Task: estimate the r2SCAN+rVV10 result for BaSn6Bi2 (C2/m).
Answer: unscreened plasma energy of free electrons 3.39 eV, least unscreened plasma energy over polarisations 2.32 eV, lowest plasmon 12.44 eV, plasmonic quality −ε1/ε2 at 633 nm 0.21, sunlight absorbed by an opaque piece 35 % and daylight through a 10 nm film 14 %

Q: What does r²SCAN give for La3Pd2Si2N3 (I4/mmm)?
A: The unscreened plasma energy of free electrons is 3.72 eV, the least unscreened plasma energy over polarisations is 2.47 eV, the lowest plasmon is 11.69 eV, the sunlight absorbed by an opaque piece is 60 %, the daylight through a 10 nm film is 56 % and the width of hyperbolic range is 0.00 eV.

Task: estimate the r²SCAN result for V$_{3}$Mn (#63).
Answer: unscreened plasma energy of free electrons 5.62 eV, least unscreened plasma energy over polarisations 5.40 eV, lowest plasmon 10.38 eV, sunlight absorbed by an opaque piece 38 %, daylight through a 10 nm film 19 % and width of hyperbolic range 0.00 eV

Task: estimate the r²SCAN result for Ti$_{5}$Ge$_{2}$Bi (#140).
Answer: unscreened plasma energy of free electrons 2.35 eV, lowest plasmon 17.86 eV, sunlight absorbed by an opaque piece 49 %, daylight through a 10 nm film 28 %, width of hyperbolic range 0.00 eV and mean interband ε2 from 800 to 2500 nm 28

Q: What does r²SCAN give for Sc$_{5}$Au$_{2}$Ga$_{2}$ (#64)?
A: The unscreened plasma energy of free electrons is 2.19 eV, the least unscreened plasma energy over polarisations is 1.81 eV, the lowest plasmon is 13.39 eV, the plasmonic quality −ε1/ε2 at 633 nm is 0.37, the sunlight absorbed by an opaque piece is 42 % and the daylight through a 10 nm film is 36 %.

Task: estimate the r²SCAN result for Sc$_{2}$Ni$_{3}$Si (#166).
Answer: unscreened plasma energy of free electrons 4.51 eV, least unscreened plasma energy over polarisations 3.67 eV, lowest plasmon 16.83 eV, plasmonic quality −ε1/ε2 at 633 nm 0.32, sunlight absorbed by an opaque piece 39 % and daylight through a 10 nm film 30 %

Q: What does r2SCAN+U give for YCu$_{3}$V$_{4}$O$_{12}$ (#12)?
A: The unscreened plasma energy of free electrons is 1.43 eV, the least unscreened plasma energy over polarisations is 0.62 eV, the lowest plasmon is 11.61 eV, the sunlight absorbed by an opaque piece is 74 %, the daylight through a 10 nm film is 66 % and the width of hyperbolic range is 0.11 eV.

Q: What does r²SCAN give for CuZn2 (Pnma)?
A: The unscreened plasma energy of free electrons is 9.16 eV, the least unscreened plasma energy over polarisations is 9.08 eV, the lowest plasmon is 12.16 eV, the plasmonic quality −ε1/ε2 at 633 nm is 1.2, the sunlight absorbed by an opaque piece is 22 % and the daylight through a 10 nm film is 40 %.

Q: What does r²SCAN give for Nb$_{4}$ZnC$_{2}$ (#63)?
A: The unscreened plasma energy of free electrons is 3.08 eV, the least unscreened plasma energy over polarisations is 1.82 eV, the lowest plasmon is 20.61 eV, the sunlight absorbed by an opaque piece is 45 %, the daylight through a 10 nm film is 23 % and the width of hyperbolic range is 0.00 eV.

Task: estimate the r²SCAN result for Fe$_{2}$RuGe (#47).
Answer: unscreened plasma energy of free electrons 3.95 eV, least unscreened plasma energy over polarisations 1.22 eV, lowest plasmon 20.23 eV, sunlight absorbed by an opaque piece 40 %, daylight through a 10 nm film 18 % and width of hyperbolic range 0.13 eV

Task: estimate the r²SCAN result for K$_{4}$Pa$_{3}$SnO$_{12}$ (#229).
Answer: unscreened plasma energy of free electrons 1.30 eV, lowest plasmon 0.78 eV, width of clear window above plasmon 0.81 eV, sunlight absorbed by an opaque piece 89 %, daylight through a 10 nm film 96 % and mean interband ε2 from 800 to 2500 nm 0.83

Task: estimate the r²SCAN result for AgAl$_{7}$ (#166).
Answer: unscreened plasma energy of free electrons 8.94 eV, least unscreened plasma energy over polarisations 8.35 eV, lowest plasmon 15.48 eV, plasmonic quality −ε1/ε2 at 633 nm 1.7, sunlight absorbed by an opaque piece 12 % and daylight through a 10 nm film 9 %

Q: What does r²SCAN give for ZrTiCSe (#186)?
A: The unscreened plasma energy of free electrons is 2.73 eV, the least unscreened plasma energy over polarisations is 2.23 eV, the lowest plasmon is 20.67 eV, the sunlight absorbed by an opaque piece is 49 %, the daylight through a 10 nm film is 41 % and the width of hyperbolic range is 0.00 eV.

Task: estimate the r²SCAN result for CoRh$_{4}$Zn$_{2}$Sn (#123).
Answer: unscreened plasma energy of free electrons 3.99 eV, least unscreened plasma energy over polarisations 3.80 eV, lowest plasmon 15.50 eV, sunlight absorbed by an opaque piece 42 %, daylight through a 10 nm film 20 % and width of hyperbolic range 0.00 eV

Q: What does r²SCAN give for Sr$_{2}$InAl (#38)?
A: The unscreened plasma energy of free electrons is 3.41 eV, the least unscreened plasma energy over polarisations is 1.64 eV, the lowest plasmon is 10.41 eV, the plasmonic quality −ε1/ε2 at 633 nm is 0.23, the sunlight absorbed by an opaque piece is 44 % and the daylight through a 10 nm film is 36 %.

Q: What does r²SCAN give for V6NiAs (Pm-3)?
A: The unscreened plasma energy of free electrons is 3.10 eV, the lowest plasmon is 20.19 eV, the plasmonic quality −ε1/ε2 at 633 nm is 0.29, the sunlight absorbed by an opaque piece is 34 %, the daylight through a 10 nm film is 14 % and the mean interband ε2 from 800 to 2500 nm is 62.